DFT results

Crystal; Symmetry; System; Functional; Remark; Computed Eg,opt [eV]; observed
AgTe; Pnma; on the r2SCAN+rVV10 structure; G0W0 and the Wannier-Mott model, for the lowest exciton, which may be dark or indirect; with the binding by the Wannier–Mott model; 0.76; band gap 0.73 eV (orthorhombic)